{"compound": "orthorhombic MgGeN2", "space_group": "Pna21", "method": "DFT-r2SCAN", "static k value": 8.7}
{"compound": "ZnMnCr₄S₈", "space_group": "F-43m", "method": "r²SCAN and HSE06", "static k value": 10.2}
{"compound": "K₂SrSnTe₄", "space_group": "I-42m", "system": "+1.5% strain applied along the [100] axis", "method": "DFT-PBEsol", "remark": "doubtful", "static k value": 11.7}
{"compound": "β-LiUO₂(AsO₄)", "method": "DFT-r2SCAN", "static k value": 8.2}
{"compound": "AlGeTe3", "space_group": "P-31m", "method": "r²SCAN and r²SCAN+rVV10", "static k value": 14.1}
{"compound": "Rb₂TaSCl₅", "space_group": "I4mm", "method": "DFT-PBEsol", "static k value": 8.1}
{"compound": "MgAl₃GeN₅", "space_group": "P2₁", "method": "DFT-r2SCAN", "static k value": 8.3}
{"compound": "ordered ZrSi₀.₅Ge₀.₅O₄", "space_group": "I-4m2", "system": "under biaxial strain of +2% in the (110) plane", "method": "DFT-r2SCAN", "static k value": 15.1}
{"compound": "SrMgO₂", "space_group": "Pnma", "method": "DFT-r2SCAN", "static k value": 11.6}
{"compound": "ScAl₄P₅", "space_group": "I-4", "method": "DFT-PBEsol", "static k value": 11.5}
{"compound": "Ca2V2O7", "space_group": "P-1", "system": "+2% biaxial strain in the (001) plane", "method": "DFT-r2SCAN", "static k value": 17.3}
{"compound": "La₃CoSiS₇", "space_group": "P6₃", "method": "r²SCAN and HSE06", "static k value": 16.0}
{"compound": "CaAl2Si2-type BaCd₂As₂", "space_group": "P-3m1", "method": "r²SCAN and r²SCAN+rVV10", "static k value": 20.2}
{"compound": "inverse spinel magnesium gallate", "space_group": "Imma", "method": "DFT-r2SCAN", "static k value": 9.9, "measured": "MgGa2O4 (spinel, Fd-3m): static permittivity = 9.3 (maximum value among ceramics)"}
{"compound": "NaGeNbO5", "space_group": "P21/c", "method": "DFT-r2SCAN", "static k value": 15.1}
{"compound": "SmCuO2", "space_group": "R-3m", "method": "DFT-r2SCAN", "static k value": 11.3}